Computed values

When olivine MgFeSiO4 (at T = 300 K) is calculated with r2SCAN+U, the median vg (heat carriers, highest-κ direction) is 3.0 km s⁻¹ and the median phonon lifetime (heat-carrying modes, κ_max direction) is 4.8 ps.

We ran r2SCAN+U on CaNi3(CO3)4 in #155 (at T = 600 K) and found that its median vg of heat-carrying phonons is 2.9 km s⁻¹.